First-principles data

Task: estimate the r²SCAN result for KCu9Si4 in I4/mcm.
Answer: formation energy -0.10 eV per atom

Task: estimate the r²SCAN result for NaMg4 in I4/mmm.
Answer: formation energy 0.15 eV per atom

Q: What does r²SCAN+rVV10 give for Ga1 In1 Se2 in R3m?
A: The formation energy is -0.64 eV per atom.

Q: What does PBEsol give for Mo2 Pt1 Rh1 in Pmmm?
A: The formation energy is -0.27 eV per atom.